Simulation summary

HSE06+D3 gives C4H12CuN2O4 (P2_1/c) a calculated Eg of 3.92 eV.

r2SCAN+U predicts that Ni4Ag3SrO12 (Im-3) has a calculated Eg of 0.00 eV.

DFT-PBEsol predicts that LiAlF6 (Fm-3m) (remark: doubtful: a missing or small moment may come from starting with too little spin, or none) has a calculated Eg of 0.00 eV.

hybrid DFT (HSE06) predicts that LiLuTeS (P3m1) has a calculated Eg of 2.48 eV.

DFT (r2SCAN) gives AlCrTa (Imma) a calculated Eg of 0.00 eV.

hybrid DFT (HSE06) gives Gd4C2Cl3 (Pnma) a calculated Eg of 0.00 eV.

DFT (r2SCAN) predicts that Ni2GaSb (P-6m2) has a calculated Eg of 0.00 eV.

DFT (r2SCAN) gives Mn2CrTi (Fm-3m) a calculated Eg of 0.00 eV.

hybrid DFT (HSE06) predicts that NiPt2Ge (I4/mcm) has a calculated Eg of 0.00 eV.

hybrid DFT (HSE06) predicts that SnPtCa2O6 (P2_1/c) has a calculated Eg of 2.76 eV.

CAM-B3LYP gives beta-PbO (Pbcm) (-1.6% uniaxial strain along [001]) a calculated Eg of 5.90 eV. When unstrained PbO (orthorhombic, Pbcm) is measured, the band gap is 2.7 eV (indirect).

hybrid DFT (HSE06) predicts that NdCaKCl6 (P-31c) (remark: 4f levels left out) has a calculated Eg of 6.42 eV.

r2SCANh gives Cr2SiO4 (Fddd) a calculated Eg of 3.54 eV.

hybrid DFT (HSE06) gives Bi2SbSe4 (Imma) a calculated Eg of 0.00 eV.

PBE0 predicts that double perovskite NbScBa2O6 (at 8 GPa) has a calculated Eg of 5.06 eV.

hybrid DFT (HSE06) predicts that IrAg2BaF8 (P2/m) has a calculated Eg of 1.66 eV.

hybrid DFT (HSE06) gives GaCoVLi (F-43m) a calculated Eg of 1.35 eV.

hybrid DFT (HSE06) gives BaAgF5 (C2/c) a calculated Eg of 2.08 eV.

hybrid DFT (HSE06) predicts that AuCaSrO2Cl (P2/m) has a calculated Eg of 3.98 eV.

DFT (r2SCAN) gives PtIrRuNb (Pmmm) a calculated Eg of 0.00 eV.

hybrid DFT (HSE06) predicts that a random solid solution of Mg0.75Cd0.25Se (P6_3mc) has a calculated Eg of 3.04 eV.

GW (G₀W₀@r2SCAN) predicts that MgBaS2 (Pmmn) has a calculated Eg of 3.98 eV.

hybrid DFT (HSE06) gives Nb2LiO4 (Pnnm) a calculated Eg of 0.00 eV.

hybrid DFT (HSE06) predicts that C15H17NO4 (P-1) has a calculated Eg of 3.90 eV.

hybrid DFT (HSE06) predicts that Ga4In3P6As (R3m) (+3% biaxial strain in the (0001) plane) has a calculated Eg of 1.12 eV.

hybrid DFT (HSE06) gives YBr2F (P63/mmc) a calculated Eg of 4.95 eV.

hybrid DFT (HSE06) predicts that BaCuScTe3 (P21/m) has a calculated Eg of 0.80 eV.

hybrid DFT (HSE06) gives AlCs2P3O10 (P2_1/c) a calculated Eg of 6.54 eV.

hybrid DFT (HSE06) gives V2Ce3N6 (I4/mmm) a calculated Eg of 0.00 eV.

HSE06+D3 predicts that Ti10SrBa9O30 (P4) has a calculated Eg of 3.39 eV.

hybrid DFT (HSE06) gives PtSeS (P3m1) a calculated Eg of 0.55 eV.

DFT (r2SCAN) predicts that SrNiCu2Ga4 (R-3m) has a calculated Eg of 0.00 eV.